DFT results

Crystal	Space group	Method	Calculated smallest direct gap [eV]
CuTaVO6	P2_1/c	HSE	3.39